We ran r2SCAN on Ti<sub>2</sub>TaMoC<sub>4</sub> (space group P6<sub>3</sub>/mmc, no. 194) and found that its ΔH<sub>f</sub> is -0.74 eV/atom.
When Mg30NiFeO32 (space group P4/mmm) is calculated with r2SCAN+U, the ΔH<sub>f</sub> is -2.94 eV/atom.